DFT results

Task: estimate the r2SCAN+rVV10 result for a rhombohedral TlBiS2(01-12)/hexagonal WSe2(0001) junction.
Answer: work of separation 0.231 J m⁻², smallest cross-interface atomic separation 3.31 angstrom and interfacial dipole energy 0.0465 eV

Q: What does r2SCAN+rVV10 give for a monoclinic NbTe2(20-1)/cubic CdS(110) junction (remark: this method failed a lab check: work of separation)?
A: The work of separation is 0.264 J m⁻².

Q: What does r2SCAN+rVV10 give for a ferroelectric orthorhombic ZrO2(100)/tetragonal CaMoO4(001) junction?
A: The work of separation is 2.14 J m⁻², the smallest cross-interface atomic separation is 2.29 angstrom and the interfacial dipole energy is 0.685 eV.

Task: estimate the r2SCAN+rVV10 result for P-3m1 SnS2(0001) on Fm-3m SrO(100).
Answer: work of separation 0.395 J m⁻², smallest cross-interface atomic separation 3.24 angstrom and interfacial dipole energy 1.15 eV

Q: What does r2SCAN+rVV10 give for a cubic Pd16S7(110)/fcc Al(111) junction?
A: The work of separation is 3.21 J m⁻², the smallest cross-interface atomic separation is 2.33 angstrom and the work function difference (Pd16S7 minus Al) is 0.851 eV.

Q: What does r2SCAN+rVV10 give for the Ta3N5(110)/Ru(0001) interface (remark: this method failed its lab check)?
A: The work of separation is 2.36 J m⁻², the metal–substrate work of adhesion Wa (not exceeding 2σ_metal) is 2.36 J m⁻² and the Young's contact angle is 106 deg.

Task: estimate the r2SCAN+rVV10 result for an orthorhombic ZnGeN2(100)/orthorhombic MgSiN2(100) junction.
Answer: work of separation 4.42 J m⁻², smallest cross-interface atomic separation 1.76 angstrom and interfacial dipole energy 0.873 eV

Task: estimate the r2SCAN+rVV10 result for a fcc Al(110)/tetragonal AlInP2(112) [zincblende (110)] junction (remark: this method failed a lab check: work of separation).
Answer: work of separation 1.22 J m⁻²

Measurements on Fe on C (graphite) find a work of adhesion of 3.06 J/m² (1823 K, liquid metal, contact angle).
Task: estimate the r2SCAN+rVV10 result for the diamond-structured C(001)/Fe(110) interface (remark: this method failed its lab check).
Answer: work of separation 4.11 J m⁻², metal–substrate work of adhesion Wa (not exceeding 2σ_metal) 4.11 J m⁻² and Young's contact angle 63 deg

Q: What does r2SCAN+rVV10 give for a half-Heusler LiZnP(110)/tetragonal CuGaSe2(110) junction?
A: The work of separation is 1.33 J m⁻², the smallest cross-interface atomic separation is 2.26 angstrom and the interfacial dipole energy is -0.898 eV.

Task: estimate the r2SCAN+rVV10 result for a tetragonal TaMoN(001)/cubic FeSi(100) junction (remark: this method failed a lab check: work of separation).
Answer: work of separation 3.14 J m⁻²

Task: estimate the r2SCAN+rVV10 result for a hexagonal Ti(10-11)/orthorhombic GeS(100) junction (remark: this method failed a lab check: work of separation).
Answer: work of separation 3.53 J m⁻²